Ag2F3 (C2/c, #15) by DFT (r2SCAN) → average Bader charge of Ag 1.02 e, average Bader charge of F -0.68 e
Y3Rh8Pd (R3m) by DFT (r2SCAN) → average Bader charge of Y 1.73 e, average Bader charge of Rh -0.61 e, average Bader charge of Pd -0.32 e
Ge4Rh6Sc (P-6m2, #187) by DFT (r2SCAN) → average Bader charge of Sc 1.70 e, average Bader charge of Rh -0.48 e, average Bader charge of Ge 0.30 e
VNi6Rh (Amm2) by DFT (r2SCAN) → average Bader charge of V 1.16 e, average Bader charge of Ni -0.11 e, average Bader charge of Rh -0.53 e
Y3Ru2Ge2 (Pbcm) by DFT (r2SCAN) → average Bader charge of Y 1.59 e, average Bader charge of Ru -1.35 e, average Bader charge of Ge -1.03 e
Cu5Ge2 (R3m, #160) by DFT (r2SCAN) → average Bader charge of Cu 0.02 e, average Bader charge of Ge -0.06 e
ordered Ba2SeI0.5Br0.5 (P2/m, #10) by r2SCAN+rVV10 → average Bader charge of Ba 1.27 e, average Bader charge of Se -1.58 e, average Bader charge of I -0.97 e, average Bader charge of Br -0.94 e
Cs2CuICl6 (I4/mmm) by r2SCAN+rVV10 → average Bader charge of Cs 0.90 e, average Bader charge of Cu 0.96 e, average Bader charge of I 0.59 e, average Bader charge of Cl -0.56 e
BaFeH8Mg2 (P-3m1, #164) by DFT (r2SCAN) → average Bader charge of Ba 1.48 e, average Bader charge of Mg 1.68 e, average Bader charge of Fe 0.14 e, average Bader charge of H -0.62 e
Ga3PdSi2Y3 (P-62m, #189) by DFT (r2SCAN) → average Bader charge of Y 1.59 e, average Bader charge of Pd -1.19 e, average Bader charge of Ga -0.20 e, average Bader charge of Si -1.49 e
Ta14NbW (Cmmm) by DFT (r2SCAN) → average Bader charge of Ta 0.06 e, average Bader charge of Nb 0.18 e, average Bader charge of W -1.00 e
Ga3SrY (Cmcm, #63) by DFT (r2SCAN) → average Bader charge of Sr 1.35 e, average Bader charge of Y 1.60 e, average Bader charge of Ga -0.99 e